Formula  Symmetry  System  Method  Remark  Result
Ca₄Mg₃Ag  P4/mmm  -  r2SCAN meta-GGA  -  wavelength (dip in reflectance) 540 nm; reflectance (dip in reflectance) 52 %
TiRhPt₂  P4/mmm  -  r2SCAN meta-GGA  -  states at Fermi level with spin-orbit coupling 0.66 per eV per atom; cohesive energy with spin-orbit coupling 5.94 eV/atom
TmP5  P21/m  (010) surface, ending in half a plane of TmP over P, from the bulk band edges  HSE06 hybrid DFT  4f levels left out  surface electron affinity 4.52 eV
Sc2MgP2  P4/mbm  -  r2SCAN meta-GGA  -  unscreened plasma energy of free electrons 1.84 eV; least unscreened plasma energy over polarisations 1.66 eV; lowest plasmon 17.03 eV; sunlight absorbed by an opaque piece 53 %; daylight through a 10 nm film 28 %; width of hyperbolic range 0.00 eV